Simulation summary

compound  functional  remark  result
AlN(11-20) covered by K(110)  r2SCAN+rVV10  this method failed a lab check: work of separation  work of separation (WoS) 0.447 J m-2
Y2O3(110) covered by TiSi2(021) [Cmcm]  r2SCAN+rVV10  this method failed a lab check: work of separation  work of separation (WoS) 1.43 J m-2
W(110) on Ta2O5(100)  r2SCAN+rVV10  this method failed a lab check: a work of adhesion's change between two substrates  interfacial cleavage energy 1.97 J m-2; adhesion work (no more than twice the surface energy of the metal) 1.97 J m-2; wetting angle 120 degrees
AgI(110) covered by PdS(101)  r2SCAN+rVV10  -  work of separation (WoS) 0.924 J m-2; shortest interatomic distance across the interface 2.43 angstrom; interface dipole Δ -0.247 eV
Hf5Te4(110) covered by SmRh(100)  r2SCAN+rVV10  -  work of separation (WoS) 2.60 J m-2; shortest interatomic distance across the interface 2.48 angstrom; junction contact potential 0.835 eV
R-3m SrCN2(11-20) on I41/a CaWO4(112)  r2SCAN+rVV10  -  work of separation (WoS) 0.975 J m-2; shortest interatomic distance across the interface 2.34 angstrom; interface dipole Δ -1.17 eV
La2O2S(0001) covered by K2SnCl6(111)  r2SCAN+rVV10  -  work of separation (WoS) 0.472 J m-2; shortest interatomic distance across the interface 2.68 angstrom; interface dipole Δ -0.0776 eV
SnO2(100) covered by Ar(100), fit 2  r2SCAN+rVV10  -  work of separation (WoS) 0.180 J m-2; shortest interatomic distance across the interface 3.21 angstrom; interface dipole Δ -0.401 eV
K3As(10-10) covered by Zn2SnO4(011) [spinel (111)]  r2SCAN+rVV10  -  work of separation (WoS) 1.44 J m-2; shortest interatomic distance across the interface 2.50 angstrom; interface dipole Δ 2.34 eV
Ag(111) on AlF3(11−20)  r2SCAN+rVV10  this method failed a lab check: a work of adhesion's change between two substrates  interfacial cleavage energy 0.27 J m-2; adhesion work (no more than twice the surface energy of the metal) 0.27 J m-2; wetting angle 141 degrees
NbAs(101) covered by Nb2B3(010)  r2SCAN+rVV10  -  work of separation (WoS) 3.50 J m-2; shortest interatomic distance across the interface 2.47 angstrom; junction contact potential -0.38 eV
CaF2(111) covered by Ti4O5(101)  r2SCAN+rVV10  this method failed a lab check: work of separation  work of separation (WoS) 1.29 J m-2
BiS2(110) covered by ThTe(110)  r2SCAN+rVV10  this method failed a lab check: work of separation  work of separation (WoS) 2.31 J m-2
CoGa(111) covered by AlTi4N3(0001)  r2SCAN+rVV10  -  work of separation (WoS) 5.02 J m-2; shortest interatomic distance across the interface 2.11 angstrom; junction contact potential 0.35 eV
WSi2(110) covered by Zn(0001)  r2SCAN+rVV10  -  work of separation (WoS) 2.37 J m-2; shortest interatomic distance across the interface 2.65 angstrom; junction contact potential -0.193 eV
AlF3(10-14) covered by AlInP2(100) [zincblende (110)]  r2SCAN+rVV10  -  work of separation (WoS) 1.05 J m-2; shortest interatomic distance across the interface 1.80 angstrom; interface dipole Δ -1.49 eV